Computed values

| formula | symmetry | functional | electron mass (in the ab plane) [m_e] | electron mass (along c) [m_e] |
|---|---|---|---|---|
| KMgBi | P4/nmm, tetragonal | r²SCAN+rVV10 | 0.10 | 0.12 |